DFT results

formula	symmetry	system	method	remark	result
AlCo2	Fd-3m, #227	-	PBEsol	-	net magnetization 0.78 μB per atom
Zn2SnSiN4	Pmn21	Al on Si's site, in equilibrium with the phases into which the crystal would decompose	r2SCAN with HSE06 band edges	further charges may be stable	defect formation energy at mid-gap 0.79 eV
YZr	Pmmn, #59	-	r2SCAN	-	Drude plasma frequency 2.57 eV; rms electron group velocity at EF 2.53 ×10⁵ m/s; ρ0 × λ 20.5 ×10⁻¹⁶ Ω m²; smallest principal plasma frequency 1.74 eV; max. plasma freq. 3.29 eV; resistivity scaling figure of merit ρλ for the best axis 12.9 ×10⁻¹⁶ Ω m²
K3Y3ThTe8	R-3m, #166	-	r2SCAN+rVV10	-	energy above the ground-state hull 14 meV atom⁻¹; atomization energy per atom 4.42 eV/atom; density ρ 4.85 g/cm3; formation energy with SOC -1.598 eV/atom
La3RhPt2Sn3	P-62m, #189	-	HSE06	doubtful: it includes the strain energy of another functional's geometry	ΔEf -1.21 eV/atom
Zr2PdGe2	C2/m	-	r2SCAN	-	average interband ε₂ between 800 and 2500 nm 29
GeWO4	C2/c, #15	-	r2SCAN+U	-	density ρ 6.96 g/cm3
PbGe3Si6	Imm2, #44	-	r2SCAN	without LO-TO splitting	highest Γ-point phonon frequency 475 1/cm
GaVMo3S8	R3m, #160	-	r2SCAN	-	magnetization 0.10 T
LaCmPo6	Amm2, #38	-	r2SCAN+rVV10	-	electronic density of states at the Fermi level N(EF) 0.24 per eV per atom
TiMo7	P4/mmm	-3% biaxial strain in the (001) plane	HSE06	doubtful: the k-mesh, or the interpolation on it, may be too coarse	density of states N(E) averaged over approximately EF ± 0.2 eV 0.479 states/eV per atom
α-Al2O3	R-3c, #167	pair made of substitutional Si on the Al site and substitutional C on the Al site	HSE06	-	acceptor ionization energy (0/-) 5.59 eV; (0/-) thermodynamic transition level below the conduction band edge 2.51 eV
NiSi2 contact on diamond(110)	-	-	r2SCAN with HSE06 band edges	this method failed its lab check	n-type Schottky barrier 4.43 eV; p-type Schottky barrier 0.87 eV
2H-AgCoO2	-	Co monovacancy	HSE06	-	(+/0) thermodynamic transition level above the valence band edge 0.61 eV; donor ionization energy (+/0) 2.15 eV; acceptor ionization energy (0/-) 1.28 eV; (0/-) thermodynamic transition level below the conduction band edge 1.49 eV; (-/2-) thermodynamic transition level above the valence band edge 1.54 eV; (-/2-) thermodynamic transition level below the conduction band edge 1.22 eV
BaSrCuTe3	Cmcm, #63	-	r2SCAN+rVV10	-	ratio of absorption cross-section to particle volume for a small sphere suspended in water at wavelengths of 400 to 700 nm 2.4 μm²/μm³; ratio of absorption cross-section to particle volume for a small sphere suspended in water at wavelengths of 700 to 1350 nm 14 μm²/μm³
NiMn2Te4	Fd-3m, #227	-	r2SCAN + spin-orbit coupling	-	orbital moment μL of Ni for spins parallel to the a axis 0.083 Bohr magnetons; orbital moment μL of Mn for spins parallel to the a axis 0.040 Bohr magnetons; orbital moment μL of Te for spins parallel to the a axis 0.012 Bohr magnetons